Task: estimate the r2SCAN result for Zn2Fe in No. 63.
Answer: net magnetic moment 2.5 μB per formula unit

Task: estimate the r2SCAN+rVV10 result for BiCaCl2 in No. 166.
Answer: net magnetic moment 0.00 μB per formula unit

Task: estimate the r2SCAN+U result for FeRbF4 in No. 88.
Answer: net magnetic moment 0.00 μB per formula unit

Q: What does r2SCAN give for Cu2LaSb2 in No. 63?
A: The net magnetic moment is 0.00 μB per formula unit.

Task: estimate the r2SCAN result for Ni3CoFe3 in No. 8 (remark: another spin order may be lower).
Answer: net magnetic moment 12.13 μB per formula unit

Task: estimate the r2SCAN+U+rVV10 result for MoZrO2F6 in No. 38.
Answer: net magnetic moment 0.00 μB per formula unit

Task: estimate the r2SCAN result for Ru2Rh2Co3 in R3m (remark: another spin order may be lower).
Answer: net magnetic moment 6.85 μB per formula unit

Task: estimate the r2SCAN result for Ni4Pt5 in C2/m.
Answer: net magnetic moment 5.61 μB per formula unit

Q: What does HSEsol give for Rh2MnCuF12 in No. 2 (remark: not the ground state)?
A: The net magnetic moment is 4.0 μB per formula unit.

Task: estimate the r2SCAN result for KSr2Si4O10F in P-1.
Answer: net magnetic moment 0.00 μB per formula unit

Task: estimate the r2SCAN+rVV10 result for CeLi2F6 in No. 162.
Answer: net magnetic moment 0.00 μB per formula unit

Q: What does r2SCAN+U give for OsTiSrKO6 in No. 216?
A: The net magnetic moment is 0.00 μB per formula unit.

Task: estimate the MS0 result for NiPt2Co in No. 123 (remark: doubtful: the cell isn't fully relaxed).
Answer: net magnetic moment 3.80 μB per formula unit

Q: What does r2SCAN give for GaLaGe in No. 156?
A: The net magnetic moment is 0.00 μB per formula unit.

Q: What does r2SCAN+D3 give for HfTeSe in P3m1?
A: The net magnetic moment is 0.00 μB per formula unit.

Q: What does HSE06 give for CuBaP in No. 194?
A: The net magnetic moment is 0.00 μB per formula unit.